First-principles data

DFT-r2SCAN predicts that zircon-type ZrSiO4 has a net moment of 0.00 μB per atom.
r²SCAN+U gives SrCoTeO5 [C2/c] a largest spin moment within a sphere of 2.49 μB.
r²SCAN+rVV10 shifted to the HSE06 gap predicts that Ba6N2Te3 [R-3c] has a refractive index at long wavelengths of 2.45, an electronic permittivity of 6.00, a refractive index at 589 nm of 2.70, a birefringence at long wavelengths of 0.003, a birefringence at 589 nm of 0.001 and an onset of direct absorption at 1 per μm of 2.59 eV.
DFT-r2SCAN gives Sc5Mn [C2/m] a resistivity times mean free path along worst axis of 94.3 ×10⁻¹⁶ Ω m².
r²SCAN+U+rVV10 gives RbCoAlCl6 [C2] a distance to the next valence band of its spin of 0.02 eV.
DFT-r2SCAN predicts that Mg2In8Ga [P4/mmm] has a volume of 24.6 Å³ per atom.
optB86b-vdW gives Pb_{i}^0 in Pb6Sn2Se3Te5 [Amm2] (relative to the pure elements, supercell of 32 atoms) (remark: doubtful: it includes the strain energy of another functional's geometry) a defect formation energy of 2.24 eV.
r²SCAN+rVV10 gives Mo(110)/NbB(010) (CrB structure) a work of separation of 4.95 J/m², a work of adhesion (at most twice the metal's surface energy) of 4.95 J/m², a contact angle of 62 degrees and a spacing of 2.25 Å.
DFT-r2SCAN predicts that CeNiAl4 (001) [Cmcm] (terminated by half a layer of Al, with Al and CeNiAl beneath) has an outer atoms move out from slab middle (Al) of -0.41 Å.
DFT-HSE06 predicts that Pb2RuO5 [I4mm] has a calculated least direct gap of 2.17 eV, a calculated band gap with spin-orbit coupling of 2.05 eV and a calculated least direct gap with spin-orbit coupling of 2.07 eV.
DFT-r2SCAN gives SrAgP3O9 [P-1] a field gradient Vzz (Ag) of 6.10 ×10²¹ V/m², a field gradient's asymmetry (Ag) of 0.47, a field gradient Vzz (Sr) of 4.63 ×10²¹ V/m², a field gradient's asymmetry (Sr) of 0.49, a quadrupole coupling size (Sr) of 34.1 MHz and a highest NQR line (Sr) of 5.58 MHz.
r²SCAN+rVV10 with HSE06 band edges gives Sn on In's site in AgInTe2 [I-42d] (in the growth that favours it most) a formation energy with Fermi level at valence band top (charge +1) of 0.01 eV, a formation energy with Fermi level at valence band top (charge 0) of 0.80 eV and a formation energy with Fermi level at valence band top (charge -1) of 1.92 eV.